NdPdSb in P63/mmc
functional: r²SCAN
colour CIELAB (L*): 73
colour CIELAB (a*): 3
colour CIELAB (b*): 9
colour CIELAB (C*): 10

ordered Ta0.375Nb0.625 in P4/mmm, no. 123
functional: r²SCAN
colour CIELAB (L*): 74
colour CIELAB (a*): 2
colour CIELAB (b*): -4
colour CIELAB (C*): 4

AgCSc3 in R-3c, no. 167
functional: r²SCAN
colour CIELAB (L*): 74
colour CIELAB (a*): -5
colour CIELAB (b*): 0.00
colour CIELAB (C*): 5

La6C2O3N in C2/m
functional: r²SCAN
colour CIELAB (L*): 53
colour CIELAB (a*): -3
colour CIELAB (b*): 3
colour CIELAB (C*): 4

In2Rh4ScZn in P4/mmm, no. 123
functional: r²SCAN
colour CIELAB (L*): 77
colour CIELAB (a*): 1
colour CIELAB (b*): 3
colour CIELAB (C*): 3

C3Ga2V5 in R-3m, no. 166
functional: r²SCAN
colour CIELAB (L*): 75
colour CIELAB (a*): 0.00
colour CIELAB (b*): -1
colour CIELAB (C*): 1

Ba4Bi3O12Sr in Im-3m, no. 229
functional: r²SCAN
colour CIELAB (L*): 46
colour CIELAB (a*): 1
colour CIELAB (b*): -11
colour CIELAB (C*): 11

CuGa4La5 in P4/mmm, no. 123
functional: r²SCAN
colour CIELAB (L*): 83
colour CIELAB (a*): -3
colour CIELAB (b*): 2
colour CIELAB (C*): 4

AsC2Nb4Zn in P-6m2, no. 187
functional: r²SCAN
colour CIELAB (L*): 76
colour CIELAB (a*): 2
colour CIELAB (b*): 1
colour CIELAB (C*): 2

SrBiSb in Cmcm
functional: r2SCAN+rVV10
colour CIELAB (L*): 77
colour CIELAB (a*): 5
colour CIELAB (b*): 8
colour CIELAB (C*): 10

Al4AuRh3 in P4/mmm, no. 123
functional: r²SCAN
colour CIELAB (L*): 77
colour CIELAB (a*): 3
colour CIELAB (b*): 5
colour CIELAB (C*): 6

Au4ScYZn2 in R-3m, no. 166
functional: r²SCAN
colour CIELAB (L*): 81
colour CIELAB (a*): 3
colour CIELAB (b*): 7
colour CIELAB (C*): 7